Compound, Symmetry, Theory, Remark, Result
tetragonal YRh2Ge2, I4/mmm, DFT (r2SCAN), -, vibrational entropy at 50 K 14.0 J/(mol K); vibrational entropy at 100 K 52.5 J/(mol K); vibrational entropy at 200 K 118.5 J/(mol K); vibrational entropy at 298 K 164.0 J/(mol K); vibrational entropy at 600 K 248.0 J/(mol K); vibrational entropy at 1000 K 311.5 J/(mol K)
tetragonal Sr2Ag4Zn3Al, P-4m2, DFT (r2SCAN), -, hull distance 56 meV atom⁻¹; cohesive energy 2.52 eV atom⁻¹; DOS at E_F 0.43 per eV per atom; γ_bare 10.1 mJ/(mol K²); calculated density 6.33 g cm⁻³
triclinic Ni7PdSi8, P-1, DFT (r2SCAN), -, "C_V,m at 50 K 46 J/(mol K); C_V,m at 100 K 163 J/(mol K); C_V,m at 200 K 301 J/(mol K); C_V,m at 298 K 349 J/(mol K); C_V,m at 600 K 386 J/(mol K); C_V,m at 1000 K 394 J/(mol K)"
triclinic CuPtF6, P-1, DFT (r2SCAN), -, "C_V,m at 50 K 32.0 J/(mol K); C_V,m at 100 K 79.2 J/(mol K); C_V,m at 200 K 136.0 J/(mol K); C_V,m at 298 K 163.2 J/(mol K); C_V,m at 600 K 188.8 J/(mol K); C_V,m at 1000 K 195.2 J/(mol K)"
Zr2Nb3Fe, R-3m, PBEsol+DMFT, -, γ 13.428 mJ/(mol K²)
monoclinic Nb2Rh5Pt5, C2/m, DFT (r2SCAN), -, hull distance 5 meV atom⁻¹; cohesive energy 6.19 eV atom⁻¹; DOS at E_F 0.85 per eV per atom; γ_bare 24.0 mJ/(mol K²); calculated density 15.58 g cm⁻³; formation energy with SOC -0.476 eV atom⁻¹
rhombohedral Sc2Ir3Sn2, R3m, DFT (r2SCAN), -, hull distance 0.0 meV atom⁻¹; cohesive energy 5.98 eV atom⁻¹; DOS at E_F 0.32 per eV per atom; γ_bare 5.32 mJ/(mol K²); calculated density 11.68 g cm⁻³; formation energy with SOC -0.820 eV atom⁻¹
glassy Zn28.5Al6.1Si5.7Sn3.5O56.1, -, r2SCAN+rVV10, a learned potential made the glass, vibrational entropy at 300 K 2.43 k_B per atom; E_ZPE 71.5 meV atom⁻¹
rhombohedral La2AsSe, R-3m, r2SCAN+rVV10, -, hull distance 0.0 meV atom⁻¹; cohesive energy 5.66 eV atom⁻¹; DOS at E_F 0.39 per eV per atom; γ_bare 3.68 mJ/(mol K²); calculated density 6.23 g cm⁻³
Al5O3N3, Pmm2, DFT (r2SCAN), -, vibrational entropy at 50 K 2 J/(mol K); vibrational entropy at 100 K 16 J/(mol K); vibrational entropy at 200 K 67 J/(mol K); vibrational entropy at 298 K 124 J/(mol K); vibrational entropy at 600 K 268 J/(mol K); vibrational entropy at 1000 K 397 J/(mol K)
tetragonal V2WMo5, I4/mmm, DFT (r2SCAN), -, hull distance 5 meV atom⁻¹; cohesive energy 5.79 eV atom⁻¹; DOS at E_F 0.43 per eV per atom; γ_bare 8.16 mJ/(mol K²); calculated density 10.56 g cm⁻³; formation energy with SOC -0.101 eV atom⁻¹
Ag3TcBr2Cl6, C2/m, r2SCAN+rVV10, -, hull distance 12 meV atom⁻¹; cohesive energy 2.99 eV atom⁻¹; DOS at E_F 0.39 per eV per atom; γ_bare 11.2 mJ/(mol K²); calculated density 4.59 g cm⁻³